## MoBS3 in P-3m1
r2SCAN+rVV10 results
G-modulus: 42 GPa
Young's modulus E: 102 GPa

## YPdPt6Al4 in I4/mmm
r2SCAN results
G-modulus: 44 GPa
Young's modulus E: 122 GPa

## triclinic K₃Ge(OH)S₃·H₂O in P1̄
r2SCAN results
G-modulus: 10.6 GPa
Young's modulus E: 26.9 GPa
ν: 0.27
density: 2.30 g/cc
K: 18.9 GPa
universal elastic anisotropy (AU): 0.67
measured: K3GeS3(OH)(H2O) (triclinic): density = 2.306 g/cm³ (203 K, calculated from X-ray cell)

## Mn₃Al₂Si₃O₁₂ garnet
r2SCAN+U results
G-modulus: 95 GPa
Young's modulus E: 242 GPa
measured: shear modulus = 93.35 GPa (garnet, single crystal, 298 K, Hill average of single-crystal constants, resonance)

## monoclinic Ca₂FeNbO₆ in P2₁/c
r2SCAN+U results
G-modulus: 93.2 GPa
Young's modulus E: 237 GPa
ν: 0.27
density: 4.61 g/cc
K: 174 GPa
universal elastic anisotropy (AU): 0.04

## rhombohedral V₄Be₂C₅ in R3̄m
r2SCAN results
G-modulus: 227 GPa
Young's modulus E: 531 GPa

## ReTc3 in P63/mmc
r2SCAN results
G-modulus: 137 GPa
Young's modulus E: 363 GPa

## zinc-blende ZnSe
r2SCAN results
G-modulus: 30 GPa
Young's modulus E: 78 GPa
measured: shear modulus = 29.1 GPa, Young's modulus = 70.97 GPa